{"formula": "ScTh2N3Se", "sg": "R3m", "xc": "r2SCAN", "unit cell volume (hexagonal axes) [Å³]": 376.3, "number of atoms in the cell": 21, "volume per atom [Å³]": 17.92}